We ran r²SCAN on Y6Ni2Ir (Immm) and found that its conventional cell volume is 852.8 Å³, its number of atoms in the cell is 36 and its volume per atom is 23.69 Å³.
We ran BEEF-vdW on Zr4Os (P-1) and found that its conventional cell volume (Z = 1) is 104.6 Å³.
We ran SevenNet-0 (machine-learned potential) on beta-Si3N4 (P63/m) and found that its conventional cell volume (Z = 2) is 148.9 Å³ and its volume per atom is 10.63 Å³.
We ran PET-OMAD-S (machine-learned potential) on Na3TaS2Se2 (Fmm2) and found that its conventional cell volume is 766.5 Å³ and its number of atoms in the cell is 32.
When Ta3Mo5 (P-4m2) is calculated with EAM (force field), the conventional cell volume is 130.8 Å³ and the number of atoms in the cell is 8.
We ran PBEsol on PdAuSb2 (P-3m1) and found that its conventional cell volume is 86.80 Å³ and its number of formula units Z is 1.
When KTiSe2 (R-3m) is calculated with PBE, the conventional cell volume (hexagonal axes) is 292.7 Å³, the number of formula units Z is 3 and the volume per atom is 24.39 Å³.
When MgHgZn3S3Te2 (Cm) is calculated with PBEsol, the conventional cell volume (20 atoms) is 485.4 Å³.
When CeCu2Sn2 (I4/mmm) is calculated with PBEsol, the conventional cell volume is 205.0 Å³ and the number of atoms in the cell is 10.
We ran PBE on Li2BrCl (P4/mmm) and found that its conventional cell volume (4 atoms) is 76.28 Å³.
We ran PET-MAD-S 1.6 (machine-learned potential) on AgGa2S3Cl (Cm) and found that its conventional cell volume (Z = 2) is 328.9 Å³.
When Ca2HfSnN4 (P2/m) is calculated with r²SCAN, the conventional cell volume is 104.7 Å³, the number of formula units Z is 1 and the volume per atom is 13.09 Å³.
We ran HSEsol on Pb4HgS3Se2 (I4mm) and found that its conventional cell volume is 514.4 Å³ and its number of atoms in the cell is 20.
When Ti4AlC2Bi (P-6m2) is calculated with r²SCAN, the conventional cell volume (Z = 1) is 119.0 Å³.
When BeZnSe2 (P3m1) is calculated with PBEsol, the conventional cell volume (Z = 1) is 78.57 Å³.
We ran r²SCAN on Ti4Mo3Ir (Pmmm) and found that its conventional cell volume (8 atoms) is 123.1 Å³.
When HfTa3O6 (R-3) is calculated with r²SCAN, the conventional cell volume (hexagonal axes) is 833.4 Å³, the number of formula units Z is 6 and the volume per atom is 13.89 Å³.
When CsCdCl2Br (P4/mmm) is calculated with HSE06, the conventional cell volume (Z = 1) is 156.1 Å³.
We ran WC on Ti3Zn (I4/mmm) and found that its conventional cell volume (8 atoms) is 125.0 Å³.
When Hg2Mg3SSe4 (Cm) is calculated with MACE-MPA-0 (machine-learned potential), the conventional cell volume is 558.2 Å³, the number of formula units Z is 2 and the volume per atom is 27.91 Å³.
When SrCaRh3Zn (R3m) is calculated with r²SCAN, the conventional cell volume (hexagonal axes) is 330.4 Å³ and the number of atoms in the cell is 18.
When pyrite-type PbO2 is calculated with vdW-DF3-opt1, the conventional cell volume (12 atoms) is 154.3 Å³.
When HfRh3 (Pm-3m) is calculated with PBE0, the conventional cell volume is 59.52 Å³ and the number of formula units Z is 1.
When KRhS2 (P-3m1) is calculated with OFR2, the conventional cell volume (4 atoms) is 79.34 Å³.
We ran LDA on B2 MgAg and found that its conventional cell volume (2 atoms) is 34.04 Å³.
When B-Ta2O5 is calculated with PBEsol+U, the conventional cell volume is 332.3 Å³ and the number of atoms in the cell is 28.
When Bi3AmS6 (P21/m) is calculated with r2SCAN+rVV10, the conventional cell volume (Z = 2) is 506.4 Å³.
We ran r²SCAN on δ′-SrSiO3 (P21/c) and found that its conventional cell volume is 546.0 Å³, its number of formula units Z is 8 and its volume per atom is 13.65 Å³.
We ran PBEsol on ZrTiO4 (Cmmm) and found that its conventional cell volume is 138.4 Å³ and its number of atoms in the cell is 12.
We ran r²SCAN on Bi3InO (Pm-3m) and found that its conventional cell volume (5 atoms) is 125.8 Å³.
We ran LDA on zinc blende BN and found that its conventional cell volume is 45.90 Å³ and its number of formula units Z is 4.
We ran HSE06 on cubic Cs2HfBr6 and found that its conventional cell volume (36 atoms) is 1376 Å³ and its volume per atom is 38.23 Å³.